Calculated properties

Within r²SCAN, orthorhombic MoW2N6 (C222) (1.5 GPa) is found to have a lowest optical phonon at the zone centre (negative if imaginary) of -43.89 cm⁻¹. A (112)-oriented surface of tetragonal Cu3NbO4 (I-42m) was studied in r²SCAN (remark: perhaps lowered by a distortion), where its surface energy equals 0.32 J/m2.